{"compound": "intermetallic ScCoAl₄", "space_group": "Cmcm", "method": "r²SCAN", "field gradient Vzz (Sc) [×10²¹ V/m²]": 2.57, "field gradient's asymmetry (Sc)": 0.17, "quadrupole coupling size (Sc) [MHz]": 13.7, "highest NQR line (Sc) [MHz]": 2.92, "field gradient Vzz (Co) [×10²¹ V/m²]": 2.92, "field gradient's asymmetry (Co)": 0.00}
{"compound": "intermetallic Ir₃Co₄", "space_group": "R3m", "method": "DFT-LDA", "magnetic moment [μB per atom]": 0.87}
{"compound": "Sr₃Zn₂Ge₂ (strontium zinc germanide)", "space_group": "C2/m", "method": "r²SCAN", "bulk modulus [GPa]": 39}
{"compound": "ScFe₂GaC (scandium iron gallium carbide)", "space_group": "Cmcm", "method": "r²SCAN", "nearest neighbours (Fe–C) [Å]": 1.79, "nearest neighbours (Fe–Ga) [Å]": 2.39, "nearest neighbours (Sc–C) [Å]": 2.48}
{"compound": "MgHgSe₂ (magnesium mercury selenide)", "space_group": "I4̄2d", "method": "r2SCAN+rVV10", "hole mass (in the ab plane) [m_e]": 1.0, "hole mass (along c) [m_e]": 0.98}
{"compound": "Au₈Ge (gold germanide)", "space_group": "I4/mmm", "method": "r²SCAN", "elastic constant (C11) [GPa]": 148, "elastic constant (C12) [GPa]": 132, "elastic constant (C13) [GPa]": 137, "elastic constant (C33) [GPa]": 148, "elastic constant (C44) [GPa]": 17.7, "elastic constant (C66) [GPa]": 6.8}
{"compound": "Sc₂ZnGe₂ (scandium zinc germanide)", "space_group": "P4/mbm", "method": "HSE", "computed band gap [eV]": 0.00}
{"compound": "Y₂CuO₄ (yttrium copper oxide)", "space_group": "Cmce", "method": "GW (G0W0@r2SCAN)", "quasiparticle weight at valence top": 0.68, "quasiparticle weight at conduction bottom": 0.65}
{"compound": "intermetallic YCoZn", "space_group": "C2/m", "method": "r2SCAN + SOC", "spin magnetisation [T]": 0.19}
{"compound": "PoO₂", "space_group": "Fm3̄m", "system": "F replacing O (F_O), in the growth limit that most favours this defect", "method": "r2SCAN with HSE06 band edges", "formation energy with Fermi level at valence band top (charge +1) [eV]": -1.84, "formation energy with Fermi level at valence band top (charge 0) [eV]": 0.74, "formation energy with Fermi level at valence band top (charge -1) [eV]": 3.63}
{"compound": "CsSe₃ (cesium selenide)", "space_group": "P1̄", "method": "GGA-PBEsol", "formation energy [eV per atom]": -0.53}
{"compound": "Ta₃B₄ (tantalum boride)", "space_group": "Immm", "method": "r²SCAN", "mean linear thermal expansion at 300 K [ppm/K]": 5.2, "mean linear thermal expansion from 300 to 1000 K [ppm/K]": 6.6, "fully quasi harmonic thermal expansion at 300 K [ppm/K]": 5.4, "mean Gruneisen parameter at 300 K": 1.66, "thermal pressure at 300 K [MPa/K]": 4.7, "zero point swelling [% of volume]": 0.61}
{"compound": "CaCu2Si", "space_group": "P63/mmc", "method": "PET-MAD-S 1.6 (machine-learned potential)", "lowest optical phonon at the zone centre (negative if imaginary) [cm⁻¹]": 54.36}
{"compound": "NaBS₂", "space_group": "R3̄c", "system": "S antisite on the B site (S_B)", "method": "r2SCAN with HSE06 band edges", "unpaired electrons (charge +1)": 0.00, "unpaired electrons (charge 0)": 1, "unpaired electrons (charge -1)": 0.00}
{"compound": "NaCoHfS₃ (sodium cobalt hafnium sulfide)", "space_group": "P2₁/m", "method": "r²SCAN", "electron density of states mass [m_e]": 3.2, "effective density of conduction states at 300 K [per cm³]": 1.4e+20, "distance to the next conduction band of its spin [eV]": 0.00, "distance to the conduction bottom of the other spin [eV]": 0.40, "hole mass [m_e]": 1.9, "hole density of states mass [m_e]": 2.9}
{"compound": "Bi₂Cs₃P₃S₁₂", "space_group": "P2₁/c", "method": "r2SCAN+rVV10", "mean Bader basin volume (Cs) [Å³]": 37.8, "mean Bader basin volume (Bi) [Å³]": 21.9, "mean Bader basin volume (P) [Å³]": 10.0, "mean Bader basin volume (S) [Å³]": 31.3}